Simulation summary

r²SCAN+rVV10 predicts that Cd2PbSiAs4 in I-4, No. 82 has an E_above_hull of 56 meV/atom, an atomisation energy per atom of 2.96 eV/atom, a density of 5.95 g cm⁻³ and a formation energy E_f calculated with spin–orbit coupling (SOC) of -0.097 eV/atom. r2SCAN gives rubidium palladium fluoride (Rb2PdF4) in P4/mmm, No. 123 an E_above_hull of 0.0 meV/atom, an atomisation energy per atom of 3.68 eV/atom and a density of 4.02 g cm⁻³.